Calculated properties

compound & space group & functional & result \\
\hline
ScPt3(111) [Pm-3m] on top of Zr2Si(001) [I4/mcm] & - & r2SCAN+rVV10 & ideal work of separation 4.36 J/m²; shortest nearest-neighbour distance across the interface 2.58 Å; work function of ScPt3 minus that of Zr2Si 0.889 eV \\
Sn5As4Se & C2/m & r2SCAN & intraband plasma frequency 7.19 eV; vF,rms 10.8 ×10⁵ m/s; ρλ 10.6 ×10⁻¹⁶ Ω m²; minimum unscreened plasma frequency 7.04 eV; maximum Drude plasma frequency 7.38 eV; ρλ product along the best axis 10.2 ×10⁻¹⁶ Ω m² \\